Calculated properties

DFT-HSE06 predicts that La4YbSi3O13 [P63] (temperature: 300) has a κL,c (300 K, BTE, HSE06) of 1.69 W/(m K).
DFT-r2SCAN predicts that Sc₂(SO₄)₃ [R3̄c] has a theoretical Eg (direct) of 5.11 eV.
DFT-r2SCAN predicts that LaCoHf₂N₄ [Cmcm] has a magnetic moment of 0.25 μB per atom.
DFT-r2SCAN predicts that Al5O8 [P63mc] (remark: without LO-TO splitting) has a highest Γ-point phonon frequency of 832 cm⁻¹.
PBEsol+DMFT gives C₁₂H₁₁Cl₃CoN₆ [P1̄] (at p = 0.5 GPa) a largest paramagnetic-state d-shell local moment at long times of 2.832 μB and a highest instantaneous on-site magnetic moment of the d electrons of 2.865 μB.
DFT-r2SCAN predicts that Mn₃Ga [Fm3̄m] (remark: not the ground state; without LO-TO splitting) has a highest Γ-point phonon frequency of 228 cm⁻¹.
DFT-HSE06 gives Se_I (site 1 of 2) in CsCrI₃ [Pbcn] (sublattice concentration 1/24) (remark: doubtful) a theoretical largest spacing between adjacent energy levels near the Fermi level of 0.529 eV.
r²SCAN+U predicts that Al₂Ti₃O₅ [C2/m] has a theoretical bandgap energy of 0.00 eV.
DFT-r2SCAN gives half-Heusler MnNiAs a B0 of 129 GPa.
DFT-r2SCAN predicts that WTeO₆ [P3] has a median optical excitation energy of 5.406 eV and an energy relative to the R3̄ ordering of -2.179 meV atom⁻¹.
DFT-r2SCAN gives TiW2 [I4/mmm] an atomic volume of 15.9 Å³/atom.
r²SCAN+rVV10 gives TiSbSe4 [C2/m] a theoretical E_gap with SO coupling of 0.00 eV.